Calculated properties

## CuInTe$_{2}$(001)/SnO(001)
r²SCAN+rVV10 results
work of separation: 0.32 J/m²
shortest distance across: 2.66 Å
interface dipole: 1.45 eV

## SiSe$_{2}$(110)/MgMoN$_{2}$(10$\bar{1}$2)
r²SCAN+rVV10 results
work of separation: 0.296 J/m²
shortest distance across: 2.77 Å
interface dipole: -0.591 eV

## fcc Co(110)/Fe$_{3}$O$_{4}$(110)
r²SCAN+rVV10 results
work of separation: 2.44 J/m²
shortest distance across: 1.85 Å
contact potential: -0.48 eV

## ThNi$_{2}$(10$\bar{1}$1)/BeSe(100)
r²SCAN+rVV10 results
remark: this method failed a lab check: work of separation
work of separation: 1.96 J/m²

## IrGe$_{4}$(10$\bar{1}$1)/bcc W(100)
r²SCAN+rVV10 results
work of separation: 4.15 J/m²
shortest distance across: 2.59 Å
contact potential: 0.35 eV

## Ca(111)/Zr$_{9}$S$_{2}$(001), lattice match 3
r²SCAN+rVV10 results
work of separation: 1.91 J/m²
shortest distance across: 3.03 Å
contact potential: -0.422 eV

## Sn(100)/SiTe$_{2}$(0001)
r²SCAN+rVV10 results
work of separation: 0.574 J/m²
shortest distance across: 3.19 Å
contact potential: -0.875 eV

## Fm-3m Au(110) on Pnma GdScO3(001)
r²SCAN+rVV10 results
remark: this method failed a lab check: work of separation
work of separation: 1.21 J/m²

## P3121 BiPO4(0001) on P-3m1 Ge2As2Te5(0001)
r²SCAN+rVV10 results
work of separation: 0.32 J/m²
shortest distance across: 2.85 Å
interface dipole: 0.62 eV

## CaGeN$_{2}$(110)/BaF$_{2}$(111)
r²SCAN+rVV10 results
work of separation: 0.862 J/m²
shortest distance across: 1.97 Å
interface dipole: 0.666 eV

## KI(110)/KSmS$_{2}$(10$\bar{1}$4)
r²SCAN+rVV10 results
work of separation: 0.311 J/m²
shortest distance across: 3.15 Å
interface dipole: -0.278 eV

## Cmc21 Ag2GeS3(110) on Pnma YF3(010)
r²SCAN+rVV10 results
work of separation: 0.28 J/m²
shortest distance across: 1.92 Å
interface dipole: 0.42 eV